Calculated properties

Task: estimate the PET-OMAD-S (machine-learned potential) result for monoclinic In5P2As2Sb (Cm, monoclinic) (-0.8% uniaxial strain parallel to [100]).
Answer: lowest q = 0 optical phonon frequency ν_opt (minus sign if imaginary) 39.91 cm^-1

Task: estimate the PET-MAD-S 1.6 (machine-learned potential) result for InGaPSb (P21/m) (remark: without LO-TO splitting).
Answer: maximum zone-center phonon frequency (no LO-TO splitting) 309 cm^-1